Calculated properties

Compound  Symmetry  Functional  Remark  Magnetic moment [μB per formula unit]
Ga3PTe3  Cc  r2SCAN meta-GGA  -  0.00
calcium nickel germanide Ca3NiGe3  C2/m  r2SCAN meta-GGA  -  0.00
alpha-OTi  -  r2SCAN meta-GGA  the magnetic order is undecided  0.00
AsHSi  R-3  r2SCAN meta-GGA  -  0.00
Sr-Mg-Bi compound Sr2MgBi2  Cmc21  r2SCAN+rVV10  -  0.00
tantalum chromium sulfide Ta2CrS6  C2/m  r2SCAN meta-GGA  -  2.55
molybdenum rhenium phosphide MoReP2  Pmc21  revTPSS  -  0.00
U-Ir-Be compound U4Ir7Be6  Im-3m  r2SCAN meta-GGA  -  0.00